First-principles data

C24H46Cl2P2Pd in P-1 by r2SCAN+rVV10 => theoretical E_gap 2.98 eV
intermetallic TiTa4W3 in Pmmm, orthorhombic by r2SCAN, with independent particles => imaginary part of the film's refractive index at 365 nm 2.66, optical constant n of the film at a wavelength of 365 nm 3.08
titanium tantalum oxide glass (Ti0.55Ta0.45O2.225) by r2SCAN+rVV10 (remark: a learned potential made the glass; this method failed its lab check; its conductivities tend to be low) => κAF(600 K) 1.01 W m⁻¹ K⁻¹
zirconium nickel germanide (Zr2Ni2Ge) in P4/mbm, tetragonal by r2SCAN => free-carrier plasma energy without interband screening 3.90 eV, smallest principal Drude plasma energy ħω_p 2.67 eV, lowest plasmon energy ħω_pl 17.06 eV, solar absorptance αs (opaque) 41 %, visible light transmittance of a 10 nm film 18 %, bandwidth of hyperbolic dispersion 0.00 eV